Crystal	Space group	Theory	Remark	Magnetic moment [μB per formula unit]
titanium(IV) oxide (TiO$_{2}$)	Cmcm	r2SCAN	-	0.00
SrBe$_{2}$N$_{2}$ (strontium beryllium nitride)	I4/mcm	PBE	-	0.00
cubic perovskite calcium ferrate(IV)	Pm$\bar{3}$m	PBEsol	-	3.33
KAgSe (potassium silver selenide)	P6$_{3}$/mmc	r2SCAN	-	0.00
Zr$_{2}$FeSi$_{2}$ (zirconium iron silicide)	P4/mbm	r2SCAN	-	0.00
intermetallic Ru$_{3}$Co	Pmm2	rSCAN	another spin order may be lower	0.90
NdLuO3	Pnma	PBE	4f moments left out	0.00
InTaF8	Fmm2	r2SCAN+rVV10	-	0.00
MgHg$_{4}$Te$_{5}$ (magnesium mercury telluride)	I$\bar{4}$m2	r2SCAN	-	0.00
Mg15Ga	P-6m2	r2SCAN	-	0.00
intermetallic Hf$_{3}$CoCu$_{5}$	P$\bar{6}$2m	r2SCAN+rVV10	-	0.00
Tl$_{2}$BeSiTe$_{4}$	I$\bar{4}$2m	r2SCAN	-	0.00
intermetallic FeCo$_{2}$Pd	P4mm	PBE	another spin order may be lower	6.50
ZnInCl$_{3}$ (zinc indium chloride)	P1	rev-vdW-DF2	-	0.00
EuOsRhB$_{2}$ (europium osmium rhodium boride)	F222	r2SCAN	-	6.68
intermetallic ScPd$_{3}$Ag	Cmmm	r2SCAN	-	0.00
Li$_{3}$NpO$_{4}$ (lithium neptunium oxide)	Fmmm	r2SCAN	another spin order may be lower	2.0
GaSi$_{2}$PO$_{2}$N$_{4}$	I$\bar{4}$2d	r2SCAN	-	0.00
YB2C2	P4/mbm	r2SCAN	-	0.00
AlTaN$_{2}$ (aluminum tantalum nitride)	P6$_{3}$/mmc	r2SCAN	-	0.00
K$_{2}$Co(H$_{2}$P$_{2}$O$_{7}$)$_{2}$·2H$_{2}$O	P$\bar{1}$	r2SCAN+U	-	3.00
RaFe$_{4}$S$_{7}$ (radium iron sulfide)	P1	r2SCAN	-	0.00
Fe2O3	Pc	r2SCAN+U	-	2.5
InPaO$_{4}$ (indium protactinium oxide)	Pbcn	r2SCAN	-	0.00